Simulation summary

compound  symmetry  theory  result
MgCo2(PO4)2  P21/c  r²SCAN+U  average Mg Bader charge 1.79 e; average Co Bader charge 1.44 e; average P Bader charge 3.89 e; average O Bader charge -1.56 e
Rb2LiAlAs2  Ibam  r²SCAN+rVV10 shifted to the HSE06 gap  calculated optical absorption onset relative to E_g 0.22 eV; lowest photon energy with direct absorption coefficient α_dir ≥ 10 μm⁻¹ 2.84 eV; direct-transition absorption coefficient α(589 nm) 0.00 per μm; ideal solar cell efficiency for a 0.5 μm thick absorber with direct absorption only 13.2 %